Simulation summary

Crystal  Space group  Method  Lowest zone-center optical phonon frequency (negative if imaginary) [cm-1]  Mean electronic dielectric constant ε_∞  Isotropically averaged refractive index n(λ → ∞)
CsRb₂TlCl₄  P2/m  GGA-PBEsol  26.03  2.815  1.678